At the r2SCAN+rVV10 level, hexagonal KSc(C2O4)2·2H2O (P6_222) shows a conventional cell volume of 767.4 Å³ and a number of formula units Z of 3.
According to SevenNet-0 (machine-learned potential), Nb3VO8 (Immm) has a volume of the conventional unit cell of 292.2 Å³ and a number of atoms in the cell of 24.
According to HISS, orthorhombic Hf4TiW (Amm2) has a unit cell volume (12 atoms) of 248.3 Å³.
According to r2SCAN+rVV10, tetragonal Al4Cu2NiPt (P4/mmm) has a unit cell volume of 103.0 Å³ and a number of atoms in the cell of 8.
At the r²SCAN level, rhombohedral ordered Ga0.5Al0.5P (R3m) shows a unit cell volume (hexagonal axes) of 244.5 Å³, a number of atoms in the cell of 12 and a volume per atom of 20.38 Å³.
According to GFN1-xTB (tight binding), rhombohedral Ga3O6Sc (R3) has a unit cell volume (hexagonal axes) of 302.3 Å³, a number of atoms in the cell of 30 and a volume per atom of 10.08 Å³.
According to GGA-PBEsol, tetragonal SnTa8 (I4/mmm) has a conventional cell volume (18 atoms) of 325.0 Å³ and a volume per atom of 18.06 Å³.
At the r²SCAN level, monoclinic VW2 (C2/m) shows a unit cell volume of 179.7 Å³, a number of atoms in the cell of 12 and a volume per atom of 14.97 Å³.
According to HSE, orthorhombic AgCu2Mo (Pmm2) has a conventional cell volume of 57.20 Å³ and a number of atoms in the cell of 4.
At the DFT-LDA level, fluorite-type Ga2Pt (Fm-3m) shows a cell volume V (Z = 4) of 203.9 Å³.
At the GGA-PBE level, monoclinic LuO7ScSi2 (C2) shows a conventional cell volume (Z = 2) of 270.4 Å³.
According to HSE, hexagonal CaSr5 (P-62m) has a volume of the conventional unit cell (Z = 1) of 331.2 Å³.
According to GGA-PBE, rutile NbO2 (P42/mnm) has a unit cell volume (Z = 2) of 71.78 Å³.
At the r2SCAN+rVV10 level, orthorhombic KNpSe3Zn (Cmcm) shows a cell volume V of 671.3 Å³ and a number of atoms in the cell of 24.
According to PET-OMat-S (machine-learned potential), TiNi6Si4 (P-6m2) has a unit-cell volume (Z = 1) of 131.9 Å³.
According to GGA-PBE, Hf5V2O13 (C2/m) has a volume of the conventional unit cell of 547.6 Å³ and a number of atoms in the cell of 40.